DFT results

With r2SCAN meta-GGA, we obtain for Au5In2Ge2 (C2/m) a unit cell volume (Z = 2) of 382.7 Å³ and a volume per atom of 21.26 Å³.